DFT results

Task: estimate the r2SCAN result for the point defect V(Nb)⁰ in tetragonal NbAs (niobium monoarsenide) (I41md) (niobium chemical potential at its upper limit).
Answer: formation enthalpy 3.64 eV

Q: What does r2SCAN give for a neutral Zn vacancy in ZnAs2 (P21/c) (site 4e at 0.08 0.25 0.39, Zn-rich)?
A: The formation enthalpy is 1.95 eV.

Q: What does SevenNet-l3i5 (machine-learned potential) give for the point defect Sc(Zn)⁰ (12-fold site) in hexagonal ScZn2 (P63/mmc) (Zn-rich limit, 36-atom supercell)?
A: The formation enthalpy is 1.49 eV.

Q: What does rev-vdW-DF2 give for the point defect H(i)⁰ in monoclinic SnGe6Si9 (Pm) (relative to the pure elements, supercell of 32 atoms) (remark: doubtful: it includes the strain energy of another functional's geometry)?
A: The formation enthalpy is 1.51 eV.

Q: What does r2SCAN+SOC give for the point defect Ca(Al)⁰ in tetragonal CaPt2AlGe (P4/nmm) (relative to the pure elements, supercell of 30 atoms) (remark: doubtful: it includes the strain energy of another functional's geometry)?
A: The formation enthalpy is 1.51 eV.

Task: estimate the LDA result for the point defect Al(i)⁰ in orthorhombic Ga6AlAsSb6 (Imm2) (relative to the pure elements, supercell of 28 atoms) (remark: doubtful: it includes the strain energy of another functional's geometry).
Answer: formation enthalpy 1.92 eV

Q: What does r2SCAN give for the point defect V(P)⁰ in yavapaiite-type BaGe(PO4)2 (phosphorus chemical potential at its upper limit)?
A: The formation enthalpy is 12.91 eV.

Q: What does r2SCAN+U give for the point defect V(Ni)⁰ in rhombohedral ZnNiO2 (R-3m) (nickel chemical potential at its upper limit)?
A: The formation enthalpy is 3.52 eV.

Task: estimate the AM05 result for the point defect V(Pb)⁰ (site 1 of 6) in monoclinic Pb6SnSe4Te3 (Cm) (relative to the pure elements, supercell of 42 atoms) (remark: doubtful: it includes the strain energy of another functional's geometry).
Answer: formation enthalpy 1.94 eV

Task: estimate the r2SCAN result for the point defect V(Si)⁰ in scheelite-type zirconium(IV) silicate (silicon chemical potential at its upper limit).
Answer: formation enthalpy 13.93 eV

Q: What does r2SCAN give for the point defect V(N)⁰ in orthorhombic ZrTi2N (Cmmm) (nitrogen chemical potential at its upper limit)?
A: The formation enthalpy is 4.66 eV.

Task: estimate the r2SCAN result for the point defect V(Se)⁰ in tetragonal ErZnAsSe (P4/nmm) (selenium chemical potential at its upper limit).
Answer: formation enthalpy 5.04 eV

Q: What does PBEsol give for the point defect Al(Ga)⁰ (site 1 of 2) in monoclinic Ga2AlP3 (Cc) (relative to the pure elements, supercell of 48 atoms)?
A: The formation enthalpy is -0.34 eV.

Q: What does WC give for the point defect V(S)⁰ (4-fold site) in tetragonal Sc3S4 (I4/mmm) (Sc-rich limit, 35-atom supercell) (remark: doubtful: it includes the strain energy of another functional's geometry)?
A: The formation enthalpy is 0.42 eV.

Task: estimate the r2SCAN result for the point defect V(Ge)⁰ in trigonal LaAl2Ge2 (P-3m1) (germanium chemical potential at its upper limit) (remark: ends as Al on Ge's site beside a vacancy of Al).
Answer: formation enthalpy 1.71 eV

Q: What does PBEsol give for the point defect Ge(Sn)⁰ (site 1 of 3) in hexagonal SnGe (P-6m2) (Ge-rich limit, 36-atom supercell)?
A: The formation enthalpy is 0.20 eV.